Q: What does r²SCAN give for Pb₄Si₃Sn₅ (space group P3m1) (in the Sn₅Ge₄Si₃ lattice)?
A: The density of states within about 0.4 eV of the Fermi level is 0.170 states/eV per atom.